DFT results

| compound | space group | case | method | remark | result |
|---|---|---|---|---|---|
| CsCa(NO2)3 | R3 | holes | r²SCAN + SOC | The holes are so heavy that they may hop rather than move in bands, which the calculation assumes | thermopower S with 1e+18 carriers/cm³ at 300 K 789 μV/K; thermopower S with 1e+19 carriers/cm³ at 300 K 591 μV/K; thermopower S with 1e+20 carriers/cm³ at 300 K 393 μV/K; thermopower S with 1e+21 carriers/cm³ at 300 K 197 μV/K |
| CoMnRuZn | F-43m | - | r²SCAN + SOC | - | magnetic anisotropy energy density -1.72 MJ/m³; anisotropy energy E_ani -0.27 meV per magnetic atom |
| Cd4Li3Mg | P-4m2 | - | PET-OMAD-S (machine-learned potential) | - | bulk modulus B_0 45 GPa |
| hexavanadium tridecaoxide | C2/m | - | PBE+U | - | m_spin(V) 0.82 Bohr magnetons; m_spin(O) 0.19 Bohr magnetons |
| fergusonite yttrium niobate | C2/c | V_Y | r²SCAN with HSE06 band edges | further charges may be stable | N_unpaired (q = +3) 2; N_unpaired (q = +2) 1; N_unpaired (q = +1) 2; N_unpaired (q = 0) 1; N_unpaired (q = -3) 0.00 |
| AgBa3O9Ta2 | C2/m | - | r²SCAN | - | silver electric field gradient (V_zz) 15.7 ×10²¹ V/m²; asymmetry parameter of the electric field gradient at Ag 0.01; tantalum electric field gradient (V_zz) 6.32 ×10²¹ V/m²; asymmetry parameter of the electric field gradient at Ta 0.61; unsigned quadrupole coupling constant (QCC) of Ta 485 MHz; Ta NQR frequency ν_NQR (highest line) 99.8 MHz |
| Al4O9V2 | P-3c1 | - | r²SCAN+U shifted to the HSE06 gap | - | ordinary refractive index at 589 nm 1.92; index of refraction for c-polarized light (589 nm) 1.88 |
| MnSe3Ti | P21/m | - | r²SCAN + SOC | - | magnetic anisotropy energy density 0.036 MJ/m³; anisotropy energy E_ani 0.012 meV per magnetic atom |